Computed values

* Sr2YNbO6 (strontium yttrium niobate) (Fm-3m, cubic): r²SCAN shifted to the HSE06 gap n∞ 1.99, electronic part of the relative permittivity (εel) 3.98, 589 nm refractive index 2.04, constringence 31, direct absorption onset at α = 1 μm⁻¹ 4.86 eV, theoretical offset of the absorption onset above the band gap 0.33 eV
* Pd3Zn4 (R-3m): r²SCAN 450 nm reflectance 56 %, 550 nm reflectance 57 %, 633 nm reflectance 67 %, 650 nm reflectance 71 %
* Bi2Cu2InO4Se2 (I4/mmm): r²SCAN+rVV10 real part of the dielectric function at 633 nm 7.0, imaginary part of the dielectric function at 633 nm 1.6
* La3Co4Zn2 (C2/m): r²SCAN total magnetic moment per atom 0.00 μB per atom
* VWRhAg (Pmmm, orthorhombic): HSE12 near-Fermi-level density of states (DOS, window half-width ≈ 0.2 eV) 0.408 states/eV per atom, mean magnitude of the group velocity on the Fermi surface 6.050 10⁵ m/s, Hill shear modulus 107.2 GPa, Young's modulus (Voigt–Reuss–Hill average) 280.8 GPa, polycrystalline Poisson's ratio ν (Hill average) 0.310, polycrystalline P-wave velocity 5.525 km s⁻¹
* La3Si3Cl2 (C2/m, monoclinic): HSE06 with spin–orbit coupling undoped Seebeck coefficient along the third-best conducting direction at 300 K 16 uV/K, undoped Seebeck coefficient along the third-best conducting direction at 600 K 17 uV/K, undoped Seebeck coefficient along the third-best conducting direction at 900 K 10 uV/K
* BaVSi2O7 (I4/m, tetragonal): r²SCAN+U electron occupation of the 2p subshell per oxygen atom 5.1, VBM-referenced center of mass of the occupied O 2p partial DOS -4.38 eV
* Ti4MoRh11 (Ama2), far pair: MS0 near-Fermi-level density of states (DOS, window half-width ≈ 0.4 eV) 0.761 states/eV per atom
* OsTlCl6 (R-3m): GGA-PBEsol total magnetic moment per atom 0.00 μB per atom
* PtN2S2 (C2/m, monoclinic), N vacancy, at the chemical potentials of the host's decomposition phases: r²SCAN+rVV10 with HSE06 band edges formation energy with the Fermi level at midgap 2.75 eV
* cubic BN(111)B deposited on Ca2AsI(0001): r²SCAN+rVV10 work of separation (WoS) 0.37 J/m^2, shortest nearest-neighbor distance across the interface 2.35 angstrom, interfacial dipole 1.20 eV
* RbNaAsH (P3m1, trigonal): r²SCAN+rVV10 average electron effective mass 0.26 m_0
* LiBeN2H5F4 (lithium hydrazinium tetrafluoroberyllate) (Pna21, orthorhombic): r²SCAN maximum clamped-film piezoelectric constant e31,f 0.42 C/m², highest figure of merit for piezoelectric energy harvesting 3.3 GPa
* Y4ON3 (Pm-3m, cubic): r²SCAN E_form -2.30 eV per atom
* BiCo3O8 (C2/m, monoclinic): r²SCAN+U shifted to the HSE06 gap n at 589 nm along the indicatrix axis 20° from the crystallographic c axis 2.95, b-axis refractive index at 589 nm 3.00, real part of the refractive index at 589 nm with the electric field 52° off the a axis 3.01
* AlAs0.0625P0.9375–ZnS0.5Te0.5 heterointerface on a (110) GaAs0.72P0.28 substrate: HSE06 with spin–orbit coupling barrier height for holes going from the first layer to the second layer -0.415 eV, theoretical band gap of the first layer 2.09 eV, theoretical band gap of the second layer 2.21 eV
* Ti4IrSb2 (I4/mcm): r²SCAN Vzz(Ti) 2.69 ×10²¹ V/m², asymmetry parameter of the electric field gradient at Ti 0.50, magnitude of CQ(Ti) 16.1 MHz, Ti NQR frequency ν_NQR (highest line) 3.36 MHz, Vzz(Sb) 10.6 ×10²¹ V/m², asymmetry parameter of the electric field gradient at Sb 0.35
* K2BaCdBiSb (Pmc21, orthorhombic): r²SCAN+rVV10 magnitude of CQ(Sb) 313 MHz, Sb NQR frequency ν_NQR (highest line) 83.8 MHz
* TaAl3 (tantalum trialuminide) (I4/mmm, tetragonal): r²SCAN bulk resistivity times mean free path along the axis where the product is largest 25.6 ×10⁻¹⁶ Ω m²
* Na2Zn2Si2O7 (Ama2, orthorhombic): r²SCAN energy separation between the two highest valence bands 0.00 eV
* CrSn2F6 (C2/c, monoclinic): r²SCAN with spin–orbit coupling magnetocrystalline anisotropy coefficient 0.11 MJ/m³, magnetic anisotropy energy (MAE) 0.087 meV per magnetic atom, magnetocrystalline anisotropy field μ₀H_A 0.75 T, magnetic hardness parameter √(K/(μ₀M_s²)) 1.03, theoretical maximum energy product 25 kJ/m³, magnetic polarization J (spin only) 0.35 T
* black elemental phosphorus (Cmce, orthorhombic), substitutional Ge impurity: r²SCAN+rVV10 with HSE06 band edges charge-state transition level (0/-) referenced to the VBM 0.02 eV, charge-state transition level (0/-) under the CBM 0.38 eV
* Ag2Mn2Fe(PO4)3 (C2, monoclinic): r²SCAN+U electron occupation of the 4d subshell per silver atom 9.9, VBM-referenced center of mass of the occupied Ag 4d partial DOS -2.02 eV, electron occupation of the 3d subshell per manganese atom 5.2, VBM-referenced center of mass of the occupied Mn 3d partial DOS -2.47 eV, electron occupation of the 3d subshell per iron atom 5.6, VBM-referenced center of mass of the occupied Fe 3d partial DOS -7.31 eV
* non-crystalline O60Zn20Sn20, O vacancy, average over sites: HSE (remark: this method failed its lab check; a learned potential made the glass) charge-state transition level (+/0) referenced to the VBM 2.04 eV, charge-state transition level (+/0) under the CBM 0.48 eV, charge-state transition level (2+/0) referenced to the VBM 2.47 eV, charge-state transition level (2+/0) under the CBM 0.04 eV